Calculated properties

| Formula | Space group | Theory | Result |
|---|---|---|---|
| cubic perovskite CsCaF3 | - | DFT (r2SCAN) | volume of the unit cell 92.20 Å³; number of atoms in the cell 5; volume per atom 18.44 Å³ |
| Ba6CaAu | I4/mmm | r²SCAN+rVV10 | volume of the unit cell 801.4 Å³; number of formula units Z 2 |